Calculated properties

Within the Bethe-Salpeter equation (on r²SCAN's bands, from HSE06's gap), K2MgF4 in I4/mmm (gap: HSE06) is found to have a photon energy of the first bright exciton (counted from HSE06's gap) of 7.18 eV.

Within the Bethe-Salpeter equation (on r²SCAN's bands, from HSE06's gap), double perovskite Ba₂ZnWO₆ (gap: HSE06) is found to have a photon energy of the first bright exciton (counted from HSE06's gap) of 3.91 eV.

Within the Bethe-Salpeter equation (on r²SCAN's bands, from HSE06's gap), M-fergusonite LuNbO₄ (gap: HSE06) is found to have a photon energy of the first bright exciton (counted from HSE06's gap) of 4.79 eV.

the lithium magnesium technetium nitride LiMg₂TcN₄ in Pmn2₁ (gap: HSE06) was studied in the Bethe-Salpeter equation (on r²SCAN's bands, from HSE06's gap), where its photon energy of the first bright exciton (counted from HSE06's gap) equals 2.57 eV.

Within the Bethe-Salpeter equation (on r²SCAN's bands, from HSE06's gap), KLuP₂S₆ in Fdd2 (gap: HSE06) is found to have a photon energy of the first bright exciton (counted from HSE06's gap) of 3.30 eV.